Q: What does r2SCAN give for Mg5Pd4Ag (P4/mmm)?
A: The convex hull distance ΔE_hull is 0.0 meV/atom, the cohesive energy Ec is 3.40 eV per atom, the total DOS at the Fermi energy is 0.34 per eV per atom, the bare linear specific-heat coefficient γb is 8.1 mJ/(mol K²) and the crystallographic density Dx is 6.73 g cm⁻³.

Task: estimate the r2SCAN result for Zr2Cu2Ga3 (#63).
Answer: convex hull distance ΔE_hull 9 meV/atom, cohesive energy Ec 4.46 eV per atom, total DOS at the Fermi energy 0.25 per eV per atom, bare linear specific-heat coefficient γb 4.13 mJ/(mol K²) and crystallographic density Dx 7.54 g cm⁻³

Q: What does r2SCAN give for Cu2Cr3TaS8 (#51)?
A: The convex hull distance ΔE_hull is 14 meV/atom, the cohesive energy Ec is 4.52 eV per atom, the total DOS at the Fermi energy is 0.23 per eV per atom, the bare linear specific-heat coefficient γb is 7.6 mJ/(mol K²), the crystallographic density Dx is 4.88 g cm⁻³ and the E_form (SOC) is -0.957 eV per atom.

Q: What does r2SCAN give for Mn2Pt5Ga (#55)?
A: The convex hull distance ΔE_hull is 0.0 meV/atom, the cohesive energy Ec is 5.37 eV per atom, the total DOS at the Fermi energy is 0.36 per eV per atom, the bare linear specific-heat coefficient γb is 6.80 mJ/(mol K²), the crystallographic density Dx is 16.14 g cm⁻³ and the E_form (SOC) is -0.628 eV per atom.

Task: estimate the r2SCAN result for HfCo3Si2 (P6/mmm).
Answer: convex hull distance ΔE_hull 42 meV/atom, cohesive energy Ec 5.54 eV per atom, total DOS at the Fermi energy 0.42 per eV per atom, bare linear specific-heat coefficient γb 5.94 mJ/(mol K²), crystallographic density Dx 9.18 g cm⁻³ and E_form (SOC) -0.564 eV per atom

Task: estimate the r2SCAN result for Mn2FeSnN (#123).
Answer: convex hull distance ΔE_hull 95 meV/atom, cohesive energy Ec 4.05 eV per atom, total DOS at the Fermi energy 0.35 per eV per atom, bare linear specific-heat coefficient γb 4.15 mJ/(mol K²), crystallographic density Dx 7.50 g cm⁻³ and E_form (SOC) -0.211 eV per atom

Q: What does r2SCAN give for CaY2InO (P4/mmm)?
A: The convex hull distance ΔE_hull is 15 meV/atom, the cohesive energy Ec is 4.70 eV per atom, the total DOS at the Fermi energy is 0.40 per eV per atom, the bare linear specific-heat coefficient γb is 4.75 mJ/(mol K²) and the crystallographic density Dx is 5.28 g cm⁻³.

Q: What does r2SCAN give for TiNiCuAl (F-43m)?
A: The convex hull distance ΔE_hull is 0.0 meV/atom, the cohesive energy Ec is 4.71 eV per atom, the total DOS at the Fermi energy is 0.45 per eV per atom, the bare linear specific-heat coefficient γb is 4.24 mJ/(mol K²) and the crystallographic density Dx is 6.35 g cm⁻³.

Q: What does r2SCAN give for Ba2PtZn (#38)?
A: The convex hull distance ΔE_hull is 43 meV/atom, the cohesive energy Ec is 3.38 eV per atom, the total DOS at the Fermi energy is 0.67 per eV per atom, the bare linear specific-heat coefficient γb is 6.32 mJ/(mol K²), the crystallographic density Dx is 6.74 g cm⁻³ and the E_form (SOC) is -0.550 eV per atom.

Q: What does r2SCAN give for PdGaO2 (#166)?
A: The convex hull distance ΔE_hull is 21 meV/atom, the cohesive energy Ec is 4.58 eV per atom, the total DOS at the Fermi energy is 0.11 per eV per atom, the bare linear specific-heat coefficient γb is 1.08 mJ/(mol K²) and the crystallographic density Dx is 7.66 g cm⁻³.

Task: estimate the r2SCAN result for Sc4Pd7Ge6 (#229).
Answer: convex hull distance ΔE_hull 21 meV/atom, cohesive energy Ec 4.81 eV per atom, total DOS at the Fermi energy 0.54 per eV per atom, bare linear specific-heat coefficient γb 21.6 mJ/(mol K²) and crystallographic density Dx 8.00 g cm⁻³

Q: What does r2SCAN give for Sr2Pd4CuP3 (#115)?
A: The convex hull distance ΔE_hull is 90 meV/atom, the cohesive energy Ec is 4.18 eV per atom, the total DOS at the Fermi energy is 0.48 per eV per atom, the bare linear specific-heat coefficient γb is 11.3 mJ/(mol K²) and the crystallographic density Dx is 7.00 g cm⁻³.

Q: What does r2SCAN give for Hf4WIn3 (#123)?
A: The convex hull distance ΔE_hull is 79 meV/atom, the cohesive energy Ec is 5.23 eV per atom, the total DOS at the Fermi energy is 0.72 per eV per atom, the bare linear specific-heat coefficient γb is 13.60 mJ/(mol K²), the crystallographic density Dx is 12.33 g cm⁻³ and the E_form (SOC) is -0.154 eV per atom.

Q: What does r2SCAN+rVV10 give for La2GeTe (Pmmn)?
A: The convex hull distance ΔE_hull is 18 meV/atom, the cohesive energy Ec is 5.23 eV per atom, the total DOS at the Fermi energy is 0.09 per eV per atom, the bare linear specific-heat coefficient γb is 0.88 mJ/(mol K²), the crystallographic density Dx is 6.10 g cm⁻³ and the E_form (SOC) is -1.475 eV per atom.

Task: estimate the r2SCAN result for Sr2CaPd2Pt7 (#166).
Answer: convex hull distance ΔE_hull 40 meV/atom, cohesive energy Ec 5.24 eV per atom, total DOS at the Fermi energy 0.56 per eV per atom, bare linear specific-heat coefficient γb 15.8 mJ/(mol K²), crystallographic density Dx 13.09 g cm⁻³ and E_form (SOC) -0.740 eV per atom

Q: What does r2SCAN give for Fe2TaGe (#225)?
A: The convex hull distance ΔE_hull is 108 meV/atom, the cohesive energy Ec is 5.40 eV per atom, the total DOS at the Fermi energy is 0.26 per eV per atom, the bare linear specific-heat coefficient γb is 2.48 mJ/(mol K²), the crystallographic density Dx is 11.64 g cm⁻³ and the E_form (SOC) is -0.106 eV per atom.